First-principles data

Task: estimate the r2SCAN result for Ti4Ge2CN (space group P-3m1).
Answer: bulk elastic modulus 175 GPa

Q: What does r²SCAN+SOC give for NbFeRh6 (space group P4/mmm)?
A: The local orbital moment on Nb for spin quantisation along the c axis is -0.005 μ_B.

Task: estimate the HSE06+SOC result for InSb2Se (space group C2/m).
Answer: intrinsic S at T = 300 K (DOS scattering model) -171 uV/K, intrinsic S at T = 600 K (DOS scattering model) -47 uV/K and intrinsic S at T = 900 K (DOS scattering model) 19 uV/K

Task: estimate the HSE06 result for ZrMo2O8 (space group P-3m1) (+1% uniaxial strain along [11-20]) (remark: doubtful: the cells may differ in a second way, such as a distortion that only some of them made, so their differences needn't come from the stated change).
Answer: calculated band gap Eg 4.40 eV